Simulation summary

compound  symmetry  functional  result
orthorhombic CaCuLa  No. 63  BEEF-vdW  volume of the unit cell 375.7 Å³; number of atoms in the cell 12
TiRhCu2  I4/mmm  WC  volume of the unit cell (Z = 2) 102.9 Å³; volume per atom 12.86 Å³
rhombohedral La2O6PbSr  No. 148  SevenNet-l3i5 (machine-learned potential)  conventional cell volume (hexagonal axes) 515.1 Å³; number of atoms in the cell 30
hexagonal Ca5Mg  No. 187  PET-OMAD-S (machine-learned potential)  volume of the unit cell (6 atoms) 226.1 Å³
tetragonal MoRu2Zr3  No. 123  rMS-RPBEl  unit-cell volume 106.2 Å³; number of atoms in the cell 6
triclinic C14H13N3O4S2  No. 2  r2SCAN+rVV10  volume of the unit cell (72 atoms) 698.4 Å³; volume per atom 9.700 Å³
full-Heusler MnRu2Sb  -  HISS  volume of the unit cell (Z = 4) 236.6 Å³
TaSnS4  P2/m  PBE+D3(BJ)  cell volume 127.9 Å³; number of atoms in the cell 6